Ba2PtRhN2 (Pmmm) by DFT (r2SCAN) → DOS at EF with SOC 0.31 per eV per atom
Cu2MnSb (P4/mmm) by DFT (r2SCAN) → DOS at EF with SOC 0.42 per eV per atom